First-principles data

YPd6As4 [P-6m2] by r2SCAN -> unscreened Drude ħω_p 3.11 eV, minimum Drude plasma frequency over polarization directions 2.51 eV, lowest volume plasmon energy E_p 16.25 eV, −ε′/ε″ (633 nm) 0.17, percentage of solar radiation absorbed by an opaque slab 43 %, daylight transmission at 10 nm thickness 37 %
BaLaB12 [P4/mmm] by r2SCAN -> unscreened Drude ħω_p 4.12 eV, minimum Drude plasma frequency over polarization directions 3.64 eV, lowest volume plasmon energy E_p 1.43 eV, optical transparency window width ΔE above the plasmon 0.63 eV, percentage of solar radiation absorbed by an opaque slab 60 %, daylight transmission at 10 nm thickness 67 %
Ba2Pd3CuGe4 [P-4m2] by r2SCAN -> unscreened Drude ħω_p 4.37 eV, minimum Drude plasma frequency over polarization directions 2.75 eV, lowest volume plasmon energy E_p 12.24 eV, −ε′/ε″ (633 nm) 0.85, percentage of solar radiation absorbed by an opaque slab 37 %, daylight transmission at 10 nm thickness 43 %
Ca2Pd5Zn2Ga [P4/mbm] by r2SCAN -> unscreened Drude ħω_p 4.34 eV, minimum Drude plasma frequency over polarization directions 3.66 eV, lowest volume plasmon energy E_p 10.14 eV, −ε′/ε″ (633 nm) 0.71, percentage of solar radiation absorbed by an opaque slab 37 %, daylight transmission at 10 nm thickness 37 %